Compound, Space group, System, Theory, Calculated Eg [eV], measured
GeSi₂O₆, C222, -, optB88-vdW, 4.49, -
(NO)(PF6), R3, -, an optimally tuned hybrid, 7.95, -
GaN, -, nanosheet, HSE06, 3.41, -
Zn₂STe, P3m1, biaxially strained by +1% in the (0001) plane, PBE, 0.29, unstrained ZnS0.5Te0.5 (alloy): band gap = 2.36 eV